WC run on rutile-type NiF2 (remark: not the ground state) finished: total spin moment = 2.00 μB/formula unit
r2SCANh run on triclinic CuNiF7 (P-1) finished: total spin moment = 0.00 μB/formula unit
r2SCAN+U+rVV10 run on orthorhombic Mg2TiCl6 (Pnnm) finished: total spin moment = 0.00 μB/formula unit
r²SCAN run on orthorhombic VNbO4 (Cmmm) (remark: other calculations of this phase find no net moment) finished: total spin moment = 2.00 μB/formula unit
r²SCAN run on Gd2SiO4Te (Pbcm) finished: total spin moment = 0.00 μB/formula unit
r²SCAN run on cubic Ni7Ge (Fm-3m) finished: total spin moment = 3.79 μB/formula unit
r²SCAN run on orthorhombic Re7MnB16 (Pmma) (remark: the magnetic order is undecided) finished: total spin moment = 0.04 μB/formula unit
r2SCAN+rVV10 run on tetragonal Cs2BaSrSb2 (P4/nmm) finished: total spin moment = 0.00 μB/formula unit
r²SCAN run on orthorhombic YRhO3 (Pnma) finished: total spin moment = 0.00 μB/formula unit
r2SCAN+rVV10 run on tetragonal Sr2FeH5F (I4mm) finished: total spin moment = 0.00 μB/formula unit
r²SCAN run on Na2CuAlAs2 (P-4m2) finished: total spin moment = 0.00 μB/formula unit
HSE06 run on anatase-type SnO2 finished: total spin moment = 0.00 μB/formula unit
r2SCAN+rVV10 run on monoclinic V2W2O11 (C2/m) finished: total spin moment = 0.00 μB/formula unit